Computed values

r²SCAN gives SrTbCuS3 in Cmcm a mean electron effective mass of 0.63 m_e.
r²SCAN gives the (101) facet of tetragonal Sr2CuO2(CO3) in I4/m (outermost layer Cu2O2, subsurface O, from the bulk band edges) a surface electron affinity of 4.27 eV.
r²SCAN gives rhombohedral Fe4Co8AlSi3 in R-3m a volume of 11.1 Å³/atom.
r²SCAN+rVV10 predicts that KEuBr3 in R-3 has a net magnetic moment of 1.40 μB/atom.
r²SCAN predicts that monoclinic Ba6RhAu2O in P21/c has an electrons per atom (filled shells, Ba 5p) of 5.9, a band centre from the Fermi level (filled shells, Ba 5p) of -14.07 eV, an electrons per atom (filled shells, Rh 4d) of 9.1, a band centre from the Fermi level (filled shells, Rh 4d) of -1.72 eV, an electrons per atom (filled shells, Au 5d) of 9.8 and a band centre from the Fermi level (filled shells, Au 5d) of -4.53 eV.
r²SCAN+rVV10 gives rhombohedral K4ZnAs2 in R-3m a gap slope with pressure of 128 meV/GPa, a calculated gap slope with log volume of -2.27 eV, a calculated least direct gap slope with log volume of -2.43 eV and a hydrostatic bulk modulus of 17.7 GPa.
r²SCAN shifted to the HSE06 gap + SOC gives Na2ZnPo2 in Ibam a calculated onset above band gap of 0.19 eV, an onset of direct absorption at 10 per μm of 1.88 eV, a direct absorption at 589 nm of 13 per μm and an efficiency of an ideal solar cell 0.5 μm thick by direct absorption of 24.9 %.
r²SCAN gives tetragonal Y5Rh2Te in I4/mcm a mean Bader charge (Y) of 1.39 e, a mean Bader charge (Rh) of -2.51 e and a mean Bader charge (Te) of -1.80 e.
r²SCAN with HSE06 band edges gives a Li-on-Zn substitution in rhombohedral ZnAl10O16 in R3m (remark: further charges may be stable) a zero phonon line (electron capture at charge 0) of 4.98 eV, a relaxation energy (electron capture at charge 0) of 1.31 eV, a mean phonon energy (electron capture at charge 0) of 78 meV, a lower bound on the Huang Rhys factor (electron capture at charge 0) of 16.8, a classical barrier to nonradiative capture (electron capture at charge 0) of 2.58 eV and an emission peak if radiative (electron capture at charge 0) of 3.67 eV.
r²SCAN predicts that tetragonal Rh4Zn3Ga in P4/mmm has a volume of 13.3 Å³/atom.
r²SCAN gives orthorhombic TlBi3O4I2 in Amm2 an electron density of states mass of 0.42 m_e, an effective density of conduction states at 300 K of 6.9e+18 per cm³, a distance to the next conduction band of 0.34 eV, a hole mass of 2.1 m_e, a hole density of states mass of 5.9 m_e and an effective density of valence states at 300 K of 3.6e+20 per cm³.
r²SCAN+rVV10 predicts that La8SiTe7 in Fm-3m has a shear modulus of 30 GPa and a Young's modulus of 76 GPa.
r²SCAN predicts that SrRu2Ge3 in Cmcm has a unscreened plasma energy of free electrons of 3.76 eV, a least unscreened plasma energy over polarisations of 3.57 eV, a lowest plasmon of 16.84 eV, a plasmonic quality −ε1/ε2 at 633 nm of 0.16, a sunlight absorbed by an opaque piece of 45 % and a daylight through a 10 nm film of 36 %.
r²SCAN gives rhombohedral UNH in R-3m a unscreened plasma energy of free electrons of 1.24 eV, a least unscreened plasma energy over polarisations of 1.14 eV, a lowest plasmon of 16.37 eV, a sunlight absorbed by an opaque piece of 68 %, a daylight through a 10 nm film of 71 % and a width of hyperbolic range of 0.00 eV.
r²SCAN + SOC gives trigonal SrYAgF6 in P-31c a valence spin splitting of 0.00 meV, a valence spin splitting coefficient α of 0.00 eV Å, a conduction spin splitting of 0.00 meV and a conduction spin splitting coefficient α of 0.00 eV Å.
r²SCAN predicts that tetragonal Hf2TaZn in P4/mmm has a formation energy of -0.06 eV/atom.